Computed values

We ran r²SCAN+rVV10 shifted to the HSE06 gap on RbCeMnTe3 (Cmcm) and found that its computed absorption onset energy minus bandgap is 0.13 eV, its photon energy hν at the 10 per micron onset of direct absorption is 3.61 eV, its direct optical absorption coefficient α at λ = 589 nm is 0.00 per μm and its maximum theoretical PV efficiency for a 0.5-micrometer-thick absorber (direct absorption only) is 6.3 %.